YAgOSe (space group P4/nmm, no. 129) | DFT-r2SCAN | ab-plane hole mass: 0.55 m₀ | c-axis hole effective mass: 1.5 m₀
RbPbP (space group P3m1, no. 156) | r²SCAN+rVV10 | ab-plane hole mass: 0.96 m₀ | c-axis hole effective mass: 0.30 m₀
Pb(PF6)Br (space group P1) | DFT-r2SCAN | m*h (∥ [110]): 0.92 m₀ | hole mass along an axis tilted 4° from [1−10]: 2.6 m₀
Na4RuN3 (space group Cc) | DFT-r2SCAN | effective hole mass parallel to b: 6.8 m₀ | mh* (12° from a): 40 m₀
PdCl3 (space group C2/c) | DFT-r2SCAN | m*h (∥ [10−1]): 0.92 m₀ | effective hole mass parallel to b: 1.8 m₀ | effective hole mass along a direction tilted 26° from the normal to the b–c plane: 6.7 m₀
Ca4GeS5 (space group I4) | DFT-r2SCAN | ab-plane hole mass: 6.5 m₀ | c-axis hole effective mass: 0.33 m₀
NaAsS2 (space group P21/c, no. 14) | DFT-r2SCAN | effective hole mass parallel to b: 1.6 m₀ | effective hole mass along a direction tilted 7° from the normal to the b–c plane: 1.9 m₀ | mh* (7° from c): 2.3 m₀
Tl2GeBr2F2 (space group I4/mmm, no. 139) | DFT-r2SCAN | ab-plane hole mass: 0.45 m₀ | c-axis hole effective mass: 35 m₀
RbPdH2F8 (space group P-1, no. 2) | DFT-r2SCAN | hole mass along an axis tilted 19° from [11−1]: 5.5 m₀ | hole mass along an axis tilted 8° from [111]: 7.7 m₀ | hole mass along an axis tilted 13° from [1−10]: 11 m₀
Y3CuSe6 (space group P21/m, no. 11) | DFT-r2SCAN | effective hole mass parallel to b: 0.41 m₀ | mh* (2° from c): 1.6 m₀ | effective hole mass along a direction tilted 2° from the normal to the b–c plane: 4.5 m₀
Ba2ZrTe4 (space group P21/m, no. 11) | r²SCAN+rVV10 | effective hole mass parallel to b: 0.36 m₀ | hole mass along an axis tilted 12° from [10−1]: 2.3 m₀ | m*h (∥ [101]): 3.5 m₀
CsKI2 (space group R-3m) | r²SCAN+rVV10 | ab-plane hole mass: 2.5 m₀ | c-axis hole effective mass: 2.6 m₀